Calculated properties

Ni$_{3}$OF$_{5}$ (P1) was studied in DFT-HSE06, where its calculated minimum direct band gap equals 2.89 eV.
Within r²SCAN+rVV10, AgCuSnTe$_{3}$ (P2$_{1}$/m) is found to have an average Bader charge of Ag of 0.17 e, an average Bader charge of Cu of 0.15 e, an average Bader charge of Sn of 0.69 e and an average Bader charge of Te of -0.33 e.
The (001) facet of rossite (CaV$_{2}$O$_{6}$·4H$_{2}$O) (terminated by H over H and O) was studied in DFT-r2SCAN, where its filled surface-state level above E$_{v}$ equals 0.42 eV and its directionally averaged tensile surface stress equals -0.2 N/m.
Within r²SCAN+rVV10, Tl$_{5}$Br$_{2}$Cl$_{3}$ (C2/m) is found to have an effective hole mass along a direction tilted 13° from the c axis of 0.44 m_0, a hole effective mass at 13 degrees from the direction perpendicular to the bc plane of 0.59 m_0 and a hole effective mass along b of 0.60 m_0.
Ti$_{2}$CoIrSb$_{2}$ (Pm) was studied in DFT-r2SCAN, where its electron effective mass for density of states calculations equals 3.1 m_0, its effective density of states at the conduction band edge at room temperature equals 1.4e+20 cm^-3, its ΔE to next CB equals 0.10 eV, its m$_{h}$* equals 1.5 m_0, its valence band DOS mass equals 2.2 m_0 and its N$_{v}$ at room temperature equals 8.4e+19 cm^-3.
Within DFT-r2SCAN, the (001) facet of FeSnOS (P4/nmm) (terminated by Fe over 2 O) is found to have a work function Φ of 4.06 eV.
Within r²SCAN+rVV10 with HSE06 band edges, Cu on Y's site in BaYCuSe3 (Cmcm) (in the growth that favours it most) is found to have a formation energy with the Fermi level at midgap of 0.89 eV.
Within r²SCAN+rVV10, D019 Ti$_{3}$Al(10$\bar{1}$0)/tetragonal FeF$_{2}$(101) is found to have a shortest interatomic distance across the interface of 1.91 Å.